[DFT-PBEsol] Ta3Nb2 [#166]: unit cell volume (hexagonal axes) = 263.9 Å³, number of formula units Z = 3
[PET-OMat-S (machine-learned potential)] PtPdGe2 [#11]: unit cell volume = 134.1 Å³, number of formula units Z = 2
[DFT-r2SCAN] PbSn(BO3)2 [#148]: unit cell volume (hexagonal axes) = 363.6 Å³, number of atoms in the cell = 30, volume per atom = 12.12 Å³
[DFT-r2SCAN] Sc4As3 [#220]: unit cell volume (Z = 4) = 547.4 Å³, volume per atom = 19.55 Å³
[DFT-PBEsol] Cs2RbKCd4Sb4 [#12]: unit cell volume (24 atoms) = 890.6 Å³
[r²SCAN+rVV10] In2Te2S [#160]: unit cell volume (hexagonal axes, Z = 3) = 466.4 Å³
[DFT-HSE06] Sr3BiO [#221]: unit cell volume = 139.1 Å³, number of atoms in the cell = 5
[DFT-r2SCAN] LaOsH6 [R-3m]: unit cell volume (hexagonal axes, 24 atoms) = 229.8 Å³